DFT results

| Crystal | Symmetry | Functional | Remark | Magnetic moment [μB/formula unit] |
|---|---|---|---|---|
| trigonal Ce2PI2 | No. 164 | r2SCAN+D4 | the magnetic order is undecided | 2.2 |
| monoclinic Ag3HfF7 | No. 8 | r2SCAN+rVV10 | - | 0.00 |
| L12 Fe3Pt | - | LDA | - | 7.59 |
| monoclinic Rb2SrNpTe4 | No. 10 | r2SCAN+rVV10 | - | 0.00 |
| TlCr3O8 | C2/m | r2SCAN+U | - | 0.00 |
| tetragonal La20Ag3AuS32 | No. 82 | r2SCANh | - | 0.00 |
| hexagonal CrGa2 | No. 191 | r2SCAN | other calculations of this phase find no net moment | 3.30 |
| LaNiO2 | P4/mmm | r2SCAN+SOC | other calculations of this phase find no net moment | 0.94 |
| triclinic CuZr15O32 | No. 1 | r2SCAN | - | 0.00 |
| La2MnZnAs2O2 | P-4m2 | TM | - | 0.00 |
| orthorhombic Zr2Fe8SiGe3 | No. 38 | HSE06 | another spin order may be lower | 22.38 |
| trigonal TiCr3Fe4S8 | No. 164 | LDA | not the ground state | 18.87 |
| Cs2HBr3Cl2 | C2/m | r2SCAN | - | 0.00 |
| hexagonal EuAg5 | No. 191 | r2SCAN | - | 7.3 |
| BeTe | F-43m | r2SCAN+rVV10 | - | 0.00 |
| triclinic GdMg3(BF4)8 | No. 2 | r2SCAN+rVV10 | the magnetic order is undecided | 7.96 |
| hexagonal Na3Li3NiO4 | No. 186 | r2SCAN | another spin order may be lower | 2.00 |
| tetragonal CaPt2Al2 | No. 139 | r2SCAN | - | 0.00 |
| rhombohedral SnSe | No. 160 | r2SCAN+rVV10 | - | 0.00 |
| trigonal CoNiZn | No. 164 | r2SCAN | the magnetic order is undecided | 0.00 |
| rhombohedral Y2Ni2Se | No. 166 | r2SCAN | other calculations of this phase find no net moment | 0.58 |
| orthorhombic WRuCoPd | No. 47 | LDA | another spin order may be lower | 0.58 |
| hexagonal Ru2OsCu | No. 187 | r2SCAN | - | 0.00 |
| Fe3Se | Cmcm | PBEsol | another spin order may be lower | 5.81 |
| wurtz-stannite Li2CdGeO4 | - | HSE06 | - | 0.00 |
| orthorhombic Ti8CN3 | No. 65 | r2SCAN | - | 0.00 |
| tetragonal Na2Ag5CuO8 | No. 115 | r2SCAN | - | 0.00 |
| ScWC2 | Fd-3m | r2SCAN | - | 0.00 |
| orthorhombic GaTeI | No. 62 | r2SCAN+D4 | - | 0.00 |
| cubic Li3SrTa4O12 | No. 204 | r2SCAN+rVV10 | - | 0.00 |
| Ba3Si2B6O16 | P-1 | r2SCAN+rVV10 | - | 0.00 |
| KCu15Zn8Sn8S32 | P-4 | r2SCANh | - | 0.00 |